{"compound": "vacancy-ordered double perovskite cesium hexaiodostannate (Cs2SnI6)", "method": "PBEsol, harmonic", "top of the phonon spectrum by PBEsol [cm⁻¹]": 172, "most imaginary phonon (negative, or 0 if there is none) by PBEsol [cm⁻¹]": 0, "frequency of the lowest optical phonon at the zone's centre by PBEsol (negative if imaginary) [cm⁻¹]": 5, "harmonic heat capacity at 298 K by PBEsol [J/(mol K)]": 222.3, "mean frequency of Cs's vibrations by PBEsol [cm⁻¹]": 37, "root-mean-square displacement of Cs along one axis at 298 K by PBEsol [Å]": 0.233}
{"compound": "half-Heusler MgAuSn", "method": "PBEsol, harmonic", "top of the phonon spectrum by PBEsol [cm⁻¹]": 223, "most imaginary phonon (negative, or 0 if there is none) by PBEsol [cm⁻¹]": 0, "lowest optical phonon at Γ (negative if imaginary) by PBEsol [cm⁻¹]": 132, "harmonic heat capacity at 298 K by PBEsol [J/(mol K)]": 71.7, "mean frequency of Sn's vibrations by PBEsol [cm⁻¹]": 117, "root-mean-square displacement of Sn along one axis at 298 K by PBEsol [Å]": 0.093}
{"compound": "LiCe2HO3", "space_group": "Immm", "method": "PBEsol, harmonic", "top of the phonon spectrum by PBEsol [cm⁻¹]": 1464, "most imaginary phonon (negative, or 0 if there is none) by PBEsol [cm⁻¹]": 0, "lowest optical phonon at Γ (negative if imaginary) by PBEsol [cm⁻¹]": 112, "harmonic heat capacity at 298 K by PBEsol [J/(mol K)]": 130.2}
{"compound": "elpasolite Cs2LiLuCl6", "method": "PBEsol, harmonic", "top of the phonon spectrum by PBEsol [cm⁻¹]": 288, "most imaginary phonon (negative, or 0 if there is none) by PBEsol [cm⁻¹]": 0, "lowest optical phonon at Γ (negative if imaginary) by PBEsol [cm⁻¹]": 49, "harmonic heat capacity at 298 K by PBEsol [J/(mol K)]": 240, "frequency of the octahedra's tilt by PBEsol (negative if imaginary) [cm⁻¹]": 49}